First-principles data

a hydrogen-like model (on r²SCAN's band mass) predicts that the H interstitial (H<sub>i</sub>) in arsenopyrite-type RhSb<sub>2</sub> (remark: a hydrogen-like estimate) has a donor ionization energy of 0.01 eV and an ionization energy of the deepest defect level, measured from the nearer band edge of 0.01 eV.
r²SCAN, against HSE06's band edges gives interstitial H in BSb (space group F-43m) a donor ionization energy of 0.76 eV, an acceptor charge transition level referenced to the VBM of 0.59 eV, an ionization energy of the deepest defect level, measured from the nearer band edge of 0.59 eV and a ΔE<sub>form</sub>(H_i, q = +1) at the VBM of 2.04 eV.
r²SCAN, against HSE06's band edges predicts that Cu incorporated on the Zn sublattice (CuZn) in ilmenite-type ZnTiO<sub>3</sub> has a donor ionization energy of 3.15 eV, an acceptor charge transition level referenced to the VBM of 2.81 eV and an ionization energy of the deepest defect level, measured from the nearer band edge of 1.96 eV.
r²SCAN+rVV10, against HSE06's band edges predicts that the H interstitial (H<sub>i</sub>) in ordered Cd<sub>0.75</sub>Zn<sub>0.25</sub>Te (space group P6<sub>3</sub>mc, #186) has a donor ionization energy of 0.78 eV, an acceptor charge transition level referenced to the VBM of 0.95 eV, an ionization energy of the deepest defect level, measured from the nearer band edge of 0.78 eV and a ΔE<sub>form</sub>(H_i, q = +1) at the VBM of 1.19 eV.
r²SCAN, against HSE06's band edges predicts that Na on Ca's site in CaUO4 (space group R-3m) has a donor ionization energy of 2.72 eV, a dopant acceptor ionization energy E<sub>A</sub> − E<sub>V</sub> of 1.08 eV and an ionization energy of the deepest defect level, measured from the nearer band edge of 1.08 eV.
r²SCAN, against HSE06's band edges gives Ti incorporated on the vanadium sublattice (Ti<sub>V</sub>) in scheelite ScVO<sub>4</sub> a donor ionization energy of 2.96 eV, an acceptor charge transition level referenced to the VBM of 1.02 eV and an ionization energy of the deepest defect level, measured from the nearer band edge of 1.02 eV.
r²SCAN+rVV10, against HSE06's band edges gives Na incorporated on the Mg sublattice (NaMg) in ordered Mg<sub>0.5</sub>Hg<sub>0.5</sub>Te (space group R3m, #160) a donor ionization energy of 0.81 eV, an acceptor charge transition level referenced to the VBM of 0.22 eV and an ionization energy of the deepest defect level, measured from the nearer band edge of 0.22 eV.
r²SCAN, against HSE06's band edges gives interstitial Cl in BeAl2SiN4 (space group Pc) a donor ionization energy of 2.75 eV, an acceptor charge transition level referenced to the VBM of 3.67 eV and an ionization energy of the deepest defect level, measured from the nearer band edge of 2.75 eV.